DFT results

Task: estimate the HSE06 result for Mg3ZnSi2O8 in Cm (+3% uniaxial strain along [001], other dimensions held).
Answer: wavenumber of the lowest-lying optical phonon at the Brillouin zone centre (negative if imaginary) 81.54 1/cm

Q: What does PBEsol give for tetragonal Sc2FeCuCo4C2 in I4/mmm, no. 139 (at 4 GPa)?
A: The wavenumber of the lowest-lying optical phonon at the Brillouin zone centre (negative if imaginary) is 79.34 1/cm.

Task: estimate the MACE-MPA-0 (machine-learned potential) result for orthorhombic Hf3CN2 in Immm, no. 71.
Answer: wavenumber of the lowest-lying optical phonon at the Brillouin zone centre (negative if imaginary) 117.9 1/cm

Task: estimate the PET-OMat-S (machine-learned potential) result for tetragonal AlBP2 in P-4m2, no. 115 (on the lattice of AlBAs2).
Answer: wavenumber of the lowest-lying optical phonon at the Brillouin zone centre (negative if imaginary) 128.9 1/cm